With DFT (r2SCAN), we obtain for hexagonal La2Pt7Ga12 (space group P-6) a mean atomic volume of 17 A^3/atom.
Calculations on rhombohedral Sc3Pd4Zn (space group R-3m) with DFT (r2SCAN) (remark: metallic, and in good metals electrons carry most of the heat) yield a bulk-to-shear modulus ratio of 5.31, a longitudinal sound velocity of 4.51 km s⁻¹, a transverse speed of sound of 1.75 km s⁻¹, an average elastic wave velocity vm of 1.98 km s⁻¹, a Debye temperature (ΘD) of 231 K and a glass limit of κ_lat of 0.68 W/(m K).
With DFT (r2SCAN), we obtain for the (1 0 0) surface plane of orthorhombic Ni3Al2 (space group Fdd2) (film 6.3 angstroms in thickness) (remark: doubtful: the cells may differ in a second way, such as a distortion that only some of them made, so their differences needn't come from the stated change) a work function φ of 4.8 eV.
With DFT (r2SCAN), we obtain for orthorhombic Ca2ZnP2 (space group Cmc21) (remark: signs depend on the cell's orientation) an electronic term of the EO tensor element r23 of 0.33 pm/V, an electronic term of the EO tensor element r51 of -0.20 pm/V, an electronic term of the EO tensor element r33 of 0.76 pm/V, an electronic term of the EO tensor element r13 of -0.20 pm/V and an electronic term of the EO tensor element r42 of 0.32 pm/V.
With HSE06+SOC, we obtain for mobile holes (h⁺) in CaIrO3-type sodium magnesium trifluoride a S (600 K, doping 1e+18 cm⁻³) of 889 μV K⁻¹, a S (600 K, doping 1e+19 cm⁻³) of 690 μV K⁻¹, a S (600 K, doping 1e+20 cm⁻³) of 493 μV K⁻¹ and a S (600 K, doping 1e+21 cm⁻³) of 299 μV K⁻¹.
Calculations on monoclinic Na5EuNbP4 (space group Cc) with DFT (r2SCAN) yield a magnetic polarization J of 0.30 T.
Calculations on triclinic Mg2Pd13 (space group P-1) with DFT (r2SCAN) yield a Fermi-level density of states of 1.16 per eV per atom.
Calculations on V on Na's site in RbNaS (space group P4/nmm) with r2SCAN+rVV10 with HSE06 band edges (remark: further charges may be stable) yield a FWHM at room temperature of the luminescence from electron capture by a centre of charge +2 of 0.51 eV.